Simulation summary

formula	symmetry	case	theory	remark	result
Bi2Sb4O8Se	#2	-	DFT (r2SCAN)	-	lowest optical phonon at the zone centre (negative if imaginary) 42.05 cm⁻¹
Zn3Hg2S2Te3	#160	+3% shear strain between [1-100] and [11-20]	DFT-PBEsol	doubtful: differences from other cells or methods may come from unequal k-meshes, smearings or other settings	lowest optical phonon at the zone centre (negative if imaginary) 17.14 cm⁻¹
Hf2GeN	P63/mmc	-1.2% biaxial strain in the (0001) plane	DFT-PBEsol	-	lowest optical phonon at the zone centre (negative if imaginary) 61.96 cm⁻¹
VP	#109	-	BEEF-vdW	-	lowest optical phonon at the zone centre (negative if imaginary) 222.9 cm⁻¹
Ta2W2C3	#12	-	PET-OMat-S (machine-learned potential)	-	lowest optical phonon at the zone centre (negative if imaginary) 116.5 cm⁻¹
ordered RhSn1.5Ge0.5	#42	-	PET-OMat-S (machine-learned potential)	-	lowest optical phonon at the zone centre (negative if imaginary) 32.79 cm⁻¹
Zn3Cd3SeTe5	#156	at 1.5 GPa	hybrid DFT (HSE06)	-	lowest optical phonon at the zone centre (negative if imaginary) 20.23 cm⁻¹
K3NaN4Cl2	Cm	-	PET-MAD-S 1.6 (machine-learned potential)	-	lowest optical phonon at the zone centre (negative if imaginary) 74.35 cm⁻¹
Ag3Pd5	#65	-0.8% uniaxial strain along [010]	EAM (force field)	-	lowest optical phonon at the zone centre (negative if imaginary) 78.57 cm⁻¹
ScZn4As2	P42/mnm	-	MACE-MPA-0 (machine-learned potential)	-	lowest optical phonon at the zone centre (negative if imaginary) -94.92 cm⁻¹
MgCd3O4	P-43m	-	DFT-PBEsol	-	lowest optical phonon at the zone centre (negative if imaginary) 76.39 cm⁻¹
Al2In2PSb3	#156	-	DFT-PBEsol	-	lowest optical phonon at the zone centre (negative if imaginary) 30.41 cm⁻¹
Ga2Ir2YMg	#164	-	PET-OMat-S (machine-learned potential)	-	lowest optical phonon at the zone centre (negative if imaginary) 45.56 cm⁻¹
ZnPtV4	#123	-	PET-OMat-S (machine-learned potential)	-	lowest optical phonon at the zone centre (negative if imaginary) 30.04 cm⁻¹
Sn3Ge8Si	P3m1	-	DFT-PBEsol	-	lowest optical phonon at the zone centre (negative if imaginary) 31.76 cm⁻¹
ordered Ga0.6Al0.4As	#160	-	DFT-PBEsol	-	lowest optical phonon at the zone centre (negative if imaginary) 42.77 cm⁻¹; mean lattice thermal conductivity at 300 K 29.43 W/(m K); lattice thermal conductivity across the c axis at 300 K 33.08 W/(m K); mean lattice thermal conductivity at 300 K with a single isotope of each element 29.83 W/(m K)